With r2SCAN with HSE06 band edges, we obtain for the FeB4/β-Ga2O3(100) interface (remark: this method failed its lab check) a Schottky barrier Φn of 0.26 eV and a Schottky barrier Φp of 3.92 eV.
Calculations on monoclinic As2Te3(001) grown on tetragonal SrS2(100) with r2SCAN+rVV10 with HSE06 band edges yield a valence band offset of As2Te3 with respect to SrS2 of 0.405 eV and a conduction band offset of As2Te3 with respect to SrS2 of -1.31 eV.
Calculations on a Pb-on-Sr substitution in Sr2CeO4 (distrontium cerium oxide) (Pbam) (1 out of 8) with DD-r2SCANH yield a computed widest gap in the density of states around EF of 4.444 eV and a computed gap between the highest occupied and lowest unoccupied levels of 4.444 eV.
With r2SCAN+rVV10, we obtain for Sc2SbS (Pnma) a bulk modulus K of 85 GPa.
Calculations on C16H11FO4 (P-1) with r2SCAN+rVV10 yield a mn* at 8° to the bc-plane normal of 1.2 m₀, a me* at 8° from b of 10 m₀ and a me* (2° from c*) of 48 m₀.
With DFT (PBEsol), we obtain for the (110) surface of In2PBi (I-42d) (6.7 Å film) an E_surf of 0.5 J/m^2.
Calculations on Be3(PO4)2·2H2O (C2/c) with r2SCAN meta-GGA yield a low-frequency dielectric constant of 6.
Calculations on electrons in Zn2GaO2N (Cmc21) with HSE06 + spin-orbit coupling yield a Seebeck coefficient at 900 K and a carrier concentration of 1e+18 cm⁻³ of -447 uV/K, a Seebeck coefficient at 900 K and a carrier concentration of 1e+19 cm⁻³ of -254 uV/K and a Seebeck coefficient at 900 K and a carrier concentration of 1e+20 cm⁻³ of -96 uV/K.
Calculations on ordered Sr3Mg0.5Zn0.5 (I4/mmm) with r2SCAN meta-GGA yield a bulk modulus K of 16 GPa.
Calculations on a vanadium-on-Mo substitution in a sheet of ordered W0.5Mo0.5S2 (1 out of 6) with r2SCAN meta-GGA yield a lattice constant a of 3.186 Å, a b-axis lattice constant of 5.520 Å, a thickness d from the bottommost to the topmost atom of 3.109 Å, an avg. dopant–NN distance (6 neighbors) of 2.358 Å and a ΔA_atom/A_atom of 0.195 %.
With r2SCAN+rVV10, we obtain for SrPd2Bi2 (P4/nmm) an average Bader volume of Sr of 20.6 Å^3, an average Bader volume of Pd of 23.8 Å^3 and an average Bader volume of Bi of 28.8 Å^3.
Calculations on YAM (yttrium aluminium monoclinic) (T/K = 600) with r2SCAN meta-GGA yield a lattice thermal conductivity κL of an individual 100 nm crystallite along the a axis of 2.0 W/mK, a b-axis κph within one 100 nm crystallite of 1.7 W/mK and a grain-interior phonon thermal conductivity parallel to c at 100 nm grain size of 1.6 W/mK.
With rev-vdW-DF2, we obtain for Nb4AlSiN2 (P-6m2) a near-Fermi-level density of states (DOS, window half-width ≈ 0.2 eV) of 0.399 states/eV per atom.
Calculations on Lu17Al6TcO36 (P1) with PBE0 (remark: the magnetic order is undecided) yield a maximum local moment m_max of 1.25 μB and a Js of 0.03 T.
With DFT (PBEsol), we obtain for Fe5Ru (C2/m) a lowest optical-branch frequency at the BZ center (negative for an imaginary mode) of 161.7 cm^-1.
With r2SCAN meta-GGA, we obtain for Ni3Sn2 (R-3m) a volume of 15 A^3/atom.